Compound; Symmetry; Functional; Result
RbHoTe2; R-3m; r²SCAN+rVV10; "hole mass (in the ab plane) 0.37 m_e; hole mass (along c) 2.6 m_e"
B1 Mg2 O5 V1; Pbam; r²SCAN+U; hole mass (along c) 3.6 m_e
intermetallic LaMg₃Bi₃; P6₃/m; r²SCAN+rVV10; "hole mass (in the ab plane) 0.89 m_e; hole mass (along c) 0.11 m_e"
sodium actinium niobium oxide (NaAc₂NbO₆); P2₁/c; r2SCAN; "hole mass (along b) 3.3 m_e; hole mass (at 3° from c) 3.6 m_e; hole mass (at 3° from the normal to the bc plane) 11 m_e"
cesium americium chloride (Cs₂AmCl₄); I4/mmm; r²SCAN+rVV10; hole mass (in the ab plane) 2.0 m_e
Ca2 Fe1 O6 Sb1; P2₁/m; r²SCAN+U; "hole mass (along b) 0.83 m_e; hole mass (at 7° from [10−1]) 13 m_e; hole mass (at 9° from [101]) 31 m_e"
C10H16CuIN4S2; C2/c; r²SCAN+rVV10; "hole mass (at 3° from the normal to the bc plane) 1.8 m_e; hole mass (along b) 2.1 m_e; hole mass (at 3° from c) 8.6 m_e"
lithium silver neptunium oxide (Li₂AgNpO₆); C2/m; r2SCAN; "hole mass (along b) 1.5 m_e; hole mass (at 15° from [10−1]) 1.6 m_e; hole mass (at 25° from [101]) 2.5 m_e"
Al5 As3 Se3; Pmm2; r2SCAN; "hole mass (along a) 0.41 m_e; hole mass (along c) 4.8 m_e"
barium tantalum fluoride (BaTaF₇); P2₁/c; r2SCAN; hole mass (along a) 1.1 m_e
gallium selenide (GaSe₂); P1̄; r²SCAN+rVV10; "hole mass (at 2° from a) 1.2 m_e; hole mass (at 32° from the normal to the ac plane) 2.7 m_e; hole mass (at 32° from c) 3.7 m_e"
lithium cobalt oxide (Li₅Co₃O₈); P1; r²SCAN+U; "hole mass (at 16° from a) 9.7 m_e; hole mass (at 20° from the normal to the ab plane) 14 m_e; hole mass (at 13° from b) 35 m_e"
bismuth titanium oxide (Bi₂TiO₅); Cmcm; r2SCAN; "hole mass (along c) 0.81 m_e; hole mass (along a) 0.96 m_e; hole mass (along b) 1.8 m_e"
C8H9F8N4NiP; P4/nmm; r²SCAN+rVV10; hole mass (in the ab plane) 16 m_e